Computed values

We ran DFT (r2SCAN) on orthorhombic PdRh6Mo5 [Immm, no. 71] and found that its E_above_hull is 48 meV atom⁻¹, its energy of cohesion is 5.56 eV per atom, its density of states at the Fermi level is 0.60 per eV per atom, its Sommerfeld parameter γ from the bare DOS at EF is 16.9 mJ/(mol K²) and its mass per unit volume is 11.53 g cm⁻³.

When tetragonal Ga3Pt4NiCa2 [P-4m2, no. 115] is calculated with DFT (r2SCAN), the E_above_hull is 54 meV atom⁻¹, the energy of cohesion is 4.85 eV per atom, the density of states at the Fermi level is 0.48 per eV per atom, the Sommerfeld parameter γ from the bare DOS at EF is 11.4 mJ/(mol K²), the mass per unit volume is 10.39 g cm⁻³ and the E_form (SOC) is -0.817 eV per atom.

We ran DFT (r2SCAN) on orthorhombic La5N4F [Immm, no. 71] and found that its E_above_hull is 30 meV atom⁻¹, its energy of cohesion is 5.82 eV per atom, its density of states at the Fermi level is 0.25 per eV per atom, its Sommerfeld parameter γ from the bare DOS at EF is 6.0 mJ/(mol K²) and its mass per unit volume is 6.94 g cm⁻³.

We ran r²SCAN+rVV10 on PtSn2Bi2Se2 [C2/m] and found that its E_above_hull is 112 meV atom⁻¹, its energy of cohesion is 3.67 eV per atom, its density of states at the Fermi level is 0.42 per eV per atom, its Sommerfeld parameter γ from the bare DOS at EF is 6.93 mJ/(mol K²), its mass per unit volume is 8.85 g cm⁻³ and its E_form (SOC) is -0.283 eV per atom.